Computed values

formula	space group	system	method	result
Nb₄MnO₁₂	#1	at T = 300 K	r2SCAN+U	frequency below which heat is carried (50%) 61 cm-1; frequency below which heat is carried (90%) 125 cm-1
Zn₆Mg₆La	#71	-	DFT (r2SCAN)	superconducting temperature at other mu star (0.10) 0.00 K; superconducting temperature at other mu star (0.16) 0.00 K
Y₃Na₄SbTe₈	#166	-	r2SCAN+rVV10	mean Bader basin volume (Na) 10.1 Å³; mean Bader basin volume (Y) 16.4 Å³; mean Bader basin volume (Sb) 24.5 Å³; mean Bader basin volume (Te) 48.0 Å³
HgCu₂GeTe₂Se₂	#5	nitrogen-for-tellurium substitution (N_Te), at the chemical potential limit most favorable to the defect	r2SCAN+rVV10 with HSE06 band edges	formation energy with Fermi level at valence band top (charge 0) 3.07 eV; formation energy with Fermi level at valence band top (charge -1) 3.13 eV